DFT results

Formula  Symmetry  Functional  Remark  Result
TiCoNi2  P4/mmm, No. 123  LAK  doubtful  volume of the unit cell (Z = 1) 48.37 Å³
AgHg  Pm-3m, No. 221  DFT-PBEsol  -  unit-cell volume (Z = 1) 37.69 Å³
Ba3GeO5  I4/mcm, No. 140  DFT-r2SCAN  -  volume of the conventional unit cell (Z = 4) 623.2 Å³
Hf3Fe  Cmcm, No. 63  SevenNet-0 (machine-learned potential)  -  unit cell volume 311.9 Å³; number of atoms in the cell 16
ScHf2Ir2PtBiSb2  Imm2  DFT-r2SCAN  -  unit cell volume (Z = 2) 385.6 Å³
Ta3NbS8  P-3m1  r2SCAN+D3(BJ)  -  volume of the unit cell 232.9 Å³; number of formula units Z 1
NiTiAl2  P3m1, No. 156  HSE12+SOC  -  cell volume V (4 atoms) 58.13 Å³
C5H3BrO2  Pna2_1, No. 33  r2SCAN+rVV10  -  conventional cell volume (44 atoms) 525.8 Å³
SrGeF  R-3m, No. 166  SevenNet-0+D3(BJ) (machine-learned potential)  -  unit cell volume (hexagonal axes) 384.8 Å³; number of formula units Z 6
ScTiN2  R-3m, No. 166  r2SCAN+rVV10  -  cell volume (hexagonal axes, 12 atoms) 122.9 Å³
LiSi2P3  Cmc2_1, No. 36  r2SCAN+rVV10  -  unit-cell volume 455.0 Å³; number of formula units Z 4; volume per atom 18.96 Å³
Na4LiPa3Te8  R-3m, No. 166  r2SCAN+rVV10  -  cell volume (hexagonal axes) 1503 Å³; number of formula units Z 3
Fe6C  C2/m, No. 12  DFT-r2SCAN  -  volume of the conventional unit cell 152.9 Å³; number of formula units Z 2
AlBiTe  Pnma  LAK  -  unit cell volume (12 atoms) 429.4 Å³; volume per atom 35.78 Å³
AgGaSiTe4  I-4, No. 82  r2SCAN+rVV10  -  volume of the unit cell 434.7 Å³; number of atoms in the cell 14
BaSrTe2  P4/mmm, No. 123  r2SCAN+rVV10  -  cell volume 161.1 Å³; number of formula units Z 1; volume per atom 40.28 Å³